First-principles data

When Nd2SiO5 (P21/c) is calculated with DFT (r2SCAN), the vibrational entropy (50 K) is 11.2 J/(mol K), the vibrational entropy (100 K) is 40.8 J/(mol K), the vibrational entropy (200 K) is 104.0 J/(mol K), the vibrational entropy (298 K) is 157.6 J/(mol K), the vibrational entropy (600 K) is 273.6 J/(mol K) and the vibrational entropy (1000 K) is 368.8 J/(mol K).
We ran r2SCAN+U on CoVO₄ (C2/m) and found that its vibrational entropy (50 K) is 2.4 J/(mol K), its vibrational entropy (100 K) is 13.2 J/(mol K), its vibrational entropy (200 K) is 48.0 J/(mol K), its vibrational entropy (298 K) is 83.4 J/(mol K), its vibrational entropy (600 K) is 167.4 J/(mol K) and its vibrational entropy (1000 K) is 238.2 J/(mol K).
When Zn₃Al₂SeS₅ (R3) is calculated with DFT (r2SCAN), the vibrational entropy (50 K) is 31 J/(mol K), the vibrational entropy (100 K) is 96 J/(mol K), the vibrational entropy (200 K) is 217 J/(mol K), the vibrational entropy (298 K) is 307 J/(mol K), the vibrational entropy (600 K) is 486 J/(mol K) and the vibrational entropy (1000 K) is 624 J/(mol K).
When Ba₂Nb₅O₉ (P4/mmm) is calculated with DFT (r2SCAN), the vibrational entropy (50 K) is 21 J/(mol K), the vibrational entropy (100 K) is 82 J/(mol K), the vibrational entropy (200 K) is 221 J/(mol K), the vibrational entropy (298 K) is 338 J/(mol K), the vibrational entropy (600 K) is 586 J/(mol K) and the vibrational entropy (1000 K) is 782 J/(mol K).
We ran DFT (r2SCAN) on CeCr₂Al₂₀ (Fd-3m) and found that its vibrational entropy (50 K) is 25 J/(mol K), its vibrational entropy (100 K) is 133 J/(mol K), its vibrational entropy (200 K) is 380 J/(mol K), its vibrational entropy (298 K) is 573 J/(mol K), its vibrational entropy (600 K) is 948 J/(mol K) and its vibrational entropy (1000 K) is 1235 J/(mol K).
We ran DFT (r2SCAN) on CuAlGeSe₄ (I-4) and found that its vibrational entropy (50 K) is 30.8 J/(mol K), its vibrational entropy (100 K) is 87.5 J/(mol K), its vibrational entropy (200 K) is 178.5 J/(mol K), its vibrational entropy (298 K) is 240.8 J/(mol K), its vibrational entropy (600 K) is 358.4 J/(mol K) and its vibrational entropy (1000 K) is 446.6 J/(mol K).
We ran r2SCAN+U on CaCoTeO₆ (C2) and found that its vibrational entropy (50 K) is 7.2 J/(mol K), its vibrational entropy (100 K) is 31.5 J/(mol K), its vibrational entropy (200 K) is 91.8 J/(mol K), its vibrational entropy (298 K) is 148.5 J/(mol K), its vibrational entropy (600 K) is 278.1 J/(mol K) and its vibrational entropy (1000 K) is 386.1 J/(mol K).
When hexagonal Li2O2 (P63/mmc) is calculated with DFT (r2SCAN), the vibrational entropy (50 K) is 0.8 J/(mol K), the vibrational entropy (100 K) is 7.6 J/(mol K), the vibrational entropy (200 K) is 33.2 J/(mol K), the vibrational entropy (298 K) is 58.8 J/(mol K), the vibrational entropy (600 K) is 117.2 J/(mol K) and the vibrational entropy (1000 K) is 165.2 J/(mol K). In experiments on Li2O2 (P63/mmc), the standard entropy is 56.48 J/(mol K) (298 K).